Calculated properties

Calculations on CaRu4P3 [P4/mmm] with r2SCAN meta-GGA yield an absorption cross section per unit volume of a small sphere in water from 400 to 700 nm of 18 μm²/μm³ and an absorption cross section per unit volume of a small sphere in water from 700 to 1350 nm of 7.4 μm²/μm³.
Calculations on Y2In9Sn [P4/mmm] with r2SCAN meta-GGA yield an absorption cross section per unit volume of a small sphere in water from 400 to 700 nm of 9.3 μm²/μm³ and an absorption cross section per unit volume of a small sphere in water from 700 to 1350 nm of 1.9 μm²/μm³.
Calculations on NiSc [Pnma, No. 62] with r2SCAN meta-GGA yield an absorption cross section per unit volume of a small sphere in water from 400 to 700 nm of 17 μm²/μm³ and an absorption cross section per unit volume of a small sphere in water from 700 to 1350 nm of 5.4 μm²/μm³.
With r2SCAN+U, we obtain for quadruple perovskite CaCu3Fe4O12 [Im-3] an absorption cross section per unit volume of a small sphere in water from 400 to 700 nm of 15 μm²/μm³ and an absorption cross section per unit volume of a small sphere in water from 700 to 1350 nm of 7.7 μm²/μm³.
With r2SCAN meta-GGA, we obtain for Au5Ba2Si2 [P4/mmm, No. 123] an absorption cross section per unit volume of a small sphere in water from 400 to 700 nm of 21 μm²/μm³ and an absorption cross section per unit volume of a small sphere in water from 700 to 1350 nm of 6.6 μm²/μm³.
Calculations on AuAgZr [P-6m2, No. 187] with r2SCAN meta-GGA yield an absorption cross section per unit volume of a small sphere in water from 400 to 700 nm of 15 μm²/μm³ and an absorption cross section per unit volume of a small sphere in water from 700 to 1350 nm of 5.2 μm²/μm³.
Calculations on GaSrGe [P3m1, No. 156] with r2SCAN meta-GGA yield an absorption cross section per unit volume of a small sphere in water from 400 to 700 nm of 13 μm²/μm³ and an absorption cross section per unit volume of a small sphere in water from 700 to 1350 nm of 8.3 μm²/μm³.
Calculations on BaLaAu2Sn2 [P-3m1] with r2SCAN meta-GGA yield an absorption cross section per unit volume of a small sphere in water from 400 to 700 nm of 21 μm²/μm³ and an absorption cross section per unit volume of a small sphere in water from 700 to 1350 nm of 5.5 μm²/μm³.
Calculations on HoIn3 [Pm-3m] with r2SCAN meta-GGA yield an absorption cross section per unit volume of a small sphere in water from 400 to 700 nm of 12 μm²/μm³ and an absorption cross section per unit volume of a small sphere in water from 700 to 1350 nm of 3.6 μm²/μm³.
Calculations on Sc5Si2Bi2 [Cmce] with r2SCAN meta-GGA yield an absorption cross section per unit volume of a small sphere in water from 400 to 700 nm of 14 μm²/μm³ and an absorption cross section per unit volume of a small sphere in water from 700 to 1350 nm of 5.1 μm²/μm³.
With r2SCAN meta-GGA, we obtain for AlIrV2 [F-43m, No. 216] an absorption cross section per unit volume of a small sphere in water from 400 to 700 nm of 6.9 μm²/μm³ and an absorption cross section per unit volume of a small sphere in water from 700 to 1350 nm of 2.8 μm²/μm³.
Calculations on Zn3RhSc4 [Pmmm, No. 47] with r2SCAN meta-GGA yield an absorption cross section per unit volume of a small sphere in water from 400 to 700 nm of 19 μm²/μm³ and an absorption cross section per unit volume of a small sphere in water from 700 to 1350 nm of 8.3 μm²/μm³.
Calculations on AlTaRu2 [P4/mmm, No. 123] with r2SCAN meta-GGA yield an absorption cross section per unit volume of a small sphere in water from 400 to 700 nm of 5.9 μm²/μm³ and an absorption cross section per unit volume of a small sphere in water from 700 to 1350 nm of 3.0 μm²/μm³.